Formula	Symmetry	Method	Lowest optical phonon at the zone centre (negative if imaginary) [cm⁻¹]
Ru3NiAl4	Cmmm, no. 65	PET-OMat-S (machine-learned potential)	143.1
2H-TaS2	-	HSE06+D3(BJ)	35.21